Simulation summary

We ran r²SCAN+rVV10 shifted to the HSE06 gap on Rb4ScNp3S8 [R-3m] and found that its refractive index at 589 nm (E ⊥ c) is 3.11 and its c-axis refractive index at 589 nm is 2.26.

When C₂₁H₂₁ClSn [R3] is calculated with r²SCAN+rVV10 shifted to the HSE06 gap, the refractive index at 589 nm (E ⊥ c) is 1.85 and the c-axis refractive index at 589 nm is 1.84.